DFT results

With r²SCAN, we obtain for Ag4 Ga3 Sn1 Sr2 (P-4m2) an optical reflectivity R at 450 nm of 61 %, an optical reflectivity R at 550 nm of 68 %, an optical reflectivity R at 633 nm of 72 % and an optical reflectivity R at 650 nm of 72 %.